* HfPd₁₂Sn₃ (P4/mmm): r2SCAN mean atoms-in-molecules (AIM) basin volume for Hf 12.3 Å³, mean atoms-in-molecules (AIM) basin volume for Pd 16.4 Å³, mean atoms-in-molecules (AIM) basin volume for Sn 15.6 Å³
* Ti₂Pd₃Zn (P4mm): r2SCAN mean atoms-in-molecules (AIM) basin volume for Ti 9.9 Å³, mean atoms-in-molecules (AIM) basin volume for Pd 18.8 Å³, mean atoms-in-molecules (AIM) basin volume for Zn 14.2 Å³
* Ba₂Cu₂ThSe₅ (C2/m): r2SCAN+rVV10 mean atoms-in-molecules (AIM) basin volume for Ba 26.7 Å³, mean atoms-in-molecules (AIM) basin volume for Cu 14.7 Å³, mean atoms-in-molecules (AIM) basin volume for Th 21.4 Å³, mean atoms-in-molecules (AIM) basin volume for Se 31.7 Å³
* Y₈IrCu₂ (C2/m): r2SCAN mean atoms-in-molecules (AIM) basin volume for Y 21.1 Å³, mean atoms-in-molecules (AIM) basin volume for Ir 45.0 Å³, mean atoms-in-molecules (AIM) basin volume for Cu 35.4 Å³
* BaMn(PO₄)₂ (C2/m): r2SCAN+U mean atoms-in-molecules (AIM) basin volume for Ba 24.7 Å³, mean atoms-in-molecules (AIM) basin volume for Mn 6.5 Å³, mean atoms-in-molecules (AIM) basin volume for P 2.8 Å³, mean atoms-in-molecules (AIM) basin volume for O 14.8 Å³
* VMoCo₆ (P-6m2): r2SCAN mean atoms-in-molecules (AIM) basin volume for V 9.1 Å³, mean atoms-in-molecules (AIM) basin volume for Mo 12.5 Å³, mean atoms-in-molecules (AIM) basin volume for Co 11.1 Å³
* C₁₀H₉Mo₂N₃O₈ (P-1): r2SCAN+rVV10 mean atoms-in-molecules (AIM) basin volume for Mo 9.3 Å³, mean atoms-in-molecules (AIM) basin volume for C 9.4 Å³, mean atoms-in-molecules (AIM) basin volume for O 15.9 Å³, mean atoms-in-molecules (AIM) basin volume for N 12.2 Å³, mean atoms-in-molecules (AIM) basin volume for H 5.7 Å³
* LiMgPdSn-type CrFeCoAl: r2SCAN mean atoms-in-molecules (AIM) basin volume for Cr 10.6 Å³, mean atoms-in-molecules (AIM) basin volume for Fe 15.6 Å³, mean atoms-in-molecules (AIM) basin volume for Co 15.1 Å³, mean atoms-in-molecules (AIM) basin volume for Al 5.9 Å³
* CaNiAu (Imma): r2SCAN mean atoms-in-molecules (AIM) basin volume for Ca 13.2 Å³, mean atoms-in-molecules (AIM) basin volume for Ni 16.3 Å³, mean atoms-in-molecules (AIM) basin volume for Au 24.3 Å³
* KSr₂YBr₈ (P2/m): r2SCAN+rVV10 mean atoms-in-molecules (AIM) basin volume for K 21.3 Å³, mean atoms-in-molecules (AIM) basin volume for Sr 19.9 Å³, mean atoms-in-molecules (AIM) basin volume for Y 14.9 Å³, mean atoms-in-molecules (AIM) basin volume for Br 43.5 Å³
* TlHgAsS₃ (Cmce): r2SCAN+rVV10 mean atoms-in-molecules (AIM) basin volume for Tl 28.6 Å³, mean atoms-in-molecules (AIM) basin volume for Hg 22.8 Å³, mean atoms-in-molecules (AIM) basin volume for As 20.5 Å³, mean atoms-in-molecules (AIM) basin volume for S 26.2 Å³
* K₂TlAgBr₄ (Cmcm): r2SCAN+rVV10 mean atoms-in-molecules (AIM) basin volume for K 21.0 Å³, mean atoms-in-molecules (AIM) basin volume for Tl 34.0 Å³, mean atoms-in-molecules (AIM) basin volume for Ag 23.6 Å³, mean atoms-in-molecules (AIM) basin volume for Br 41.6 Å³
* Ca4GeSi (R-3m): r2SCAN mean atoms-in-molecules (AIM) basin volume for Ca 17.1 Å³, mean atoms-in-molecules (AIM) basin volume for Ge 57.9 Å³, mean atoms-in-molecules (AIM) basin volume for Si 57.8 Å³
* ScNiGe2 (Immm): r2SCAN mean atoms-in-molecules (AIM) basin volume for Sc 11.6 Å³, mean atoms-in-molecules (AIM) basin volume for Ni 14.5 Å³, mean atoms-in-molecules (AIM) basin volume for Ge 19.2 Å³
* Fe2Pd6B (Fm-3m): r2SCAN mean atoms-in-molecules (AIM) basin volume for Fe 11.8 Å³, mean atoms-in-molecules (AIM) basin volume for Pd 16.1 Å³, mean atoms-in-molecules (AIM) basin volume for B 5.3 Å³
* CaMg₂Pd₂Sn₂ (R-3m): r2SCAN mean atoms-in-molecules (AIM) basin volume for Ca 15.7 Å³, mean atoms-in-molecules (AIM) basin volume for Mg 6.3 Å³, mean atoms-in-molecules (AIM) basin volume for Pd 27.4 Å³, mean atoms-in-molecules (AIM) basin volume for Sn 34.3 Å³
* Sr₂Pd₁₅Bi₂ (R-3m): r2SCAN mean atoms-in-molecules (AIM) basin volume for Sr 17.9 Å³, mean atoms-in-molecules (AIM) basin volume for Pd 18.0 Å³, mean atoms-in-molecules (AIM) basin volume for Bi 21.0 Å³
* Ta3Nb4In (P4/mmm): r2SCAN mean atoms-in-molecules (AIM) basin volume for Ta 19.1 Å³, mean atoms-in-molecules (AIM) basin volume for Nb 17.4 Å³, mean atoms-in-molecules (AIM) basin volume for In 20.4 Å³
* AgPtSe₄ (Imma): r2SCAN+rVV10 mean atoms-in-molecules (AIM) basin volume for Ag 20.0 Å³, mean atoms-in-molecules (AIM) basin volume for Pt 17.4 Å³, mean atoms-in-molecules (AIM) basin volume for Se 26.6 Å³
* K2Nb3O5Cl7 (C2/c): r2SCAN mean atoms-in-molecules (AIM) basin volume for K 23.3 Å³, mean atoms-in-molecules (AIM) basin volume for Nb 10.0 Å³, mean atoms-in-molecules (AIM) basin volume for O 15.4 Å³, mean atoms-in-molecules (AIM) basin volume for Cl 32.5 Å³
* VPd₅Pt₄ (C2/m): r2SCAN mean atoms-in-molecules (AIM) basin volume for V 9.5 Å³, mean atoms-in-molecules (AIM) basin volume for Pd 14.7 Å³, mean atoms-in-molecules (AIM) basin volume for Pt 16.4 Å³
* ZrCoC (P-62m): r2SCAN mean atoms-in-molecules (AIM) basin volume for Zr 11.6 Å³, mean atoms-in-molecules (AIM) basin volume for Co 11.2 Å³, mean atoms-in-molecules (AIM) basin volume for C 11.5 Å³
* CsLaMgTe₃ (Cmcm): r2SCAN+rVV10 mean atoms-in-molecules (AIM) basin volume for Cs 40.9 Å³, mean atoms-in-molecules (AIM) basin volume for La 23.5 Å³, mean atoms-in-molecules (AIM) basin volume for Mg 7.4 Å³, mean atoms-in-molecules (AIM) basin volume for Te 55.6 Å³
* Ca₆Ni₂In (Immm): r2SCAN mean atoms-in-molecules (AIM) basin volume for Ca 18.6 Å³, mean atoms-in-molecules (AIM) basin volume for Ni 36.4 Å³, mean atoms-in-molecules (AIM) basin volume for In 61.5 Å³
* CuP4Se3Cl (P21/c): r2SCAN+rVV10 mean atoms-in-molecules (AIM) basin volume for Cu 13.8 Å³, mean atoms-in-molecules (AIM) basin volume for P 20.3 Å³, mean atoms-in-molecules (AIM) basin volume for Se 31.2 Å³, mean atoms-in-molecules (AIM) basin volume for Cl 27.4 Å³
* YBiHgO₄ (C2/m): r2SCAN mean atoms-in-molecules (AIM) basin volume for Y 12.5 Å³, mean atoms-in-molecules (AIM) basin volume for Bi 18.0 Å³, mean atoms-in-molecules (AIM) basin volume for Hg 23.0 Å³, mean atoms-in-molecules (AIM) basin volume for O 14.2 Å³
* W₂Ni₅Pt₅ (C2/m): r2SCAN mean atoms-in-molecules (AIM) basin volume for W 12.6 Å³, mean atoms-in-molecules (AIM) basin volume for Ni 10.7 Å³, mean atoms-in-molecules (AIM) basin volume for Pt 16.4 Å³
* Ac₂MgGa₇ (P-4m2): r2SCAN mean atoms-in-molecules (AIM) basin volume for Ac 26.8 Å³, mean atoms-in-molecules (AIM) basin volume for Mg 7.2 Å³, mean atoms-in-molecules (AIM) basin volume for Ga 22.7 Å³
* Na₆TlBr₈ (Fm-3m): r2SCAN+rVV10 mean atoms-in-molecules (AIM) basin volume for Na 9.5 Å³, mean atoms-in-molecules (AIM) basin volume for Tl 24.3 Å³, mean atoms-in-molecules (AIM) basin volume for Br 41.1 Å³
* Cs₂CeIn₂As₄ (C2/m): r2SCAN+rVV10 mean atoms-in-molecules (AIM) basin volume for Cs 38.7 Å³, mean atoms-in-molecules (AIM) basin volume for Ce 20.8 Å³, mean atoms-in-molecules (AIM) basin volume for In 21.8 Å³, mean atoms-in-molecules (AIM) basin volume for As 36.0 Å³
* NaCa₂EuF₈ (I4/mmm): r2SCAN mean atoms-in-molecules (AIM) basin volume for Na 8.1 Å³, mean atoms-in-molecules (AIM) basin volume for Ca 11.3 Å³, mean atoms-in-molecules (AIM) basin volume for Eu 14.4 Å³, mean atoms-in-molecules (AIM) basin volume for F 14.6 Å³
* Ra2YUO6 (I4/m): r2SCAN+U mean atoms-in-molecules (AIM) basin volume for Ra 26.9 Å³, mean atoms-in-molecules (AIM) basin volume for Y 12.2 Å³, mean atoms-in-molecules (AIM) basin volume for U 14.9 Å³, mean atoms-in-molecules (AIM) basin volume for O 15.0 Å³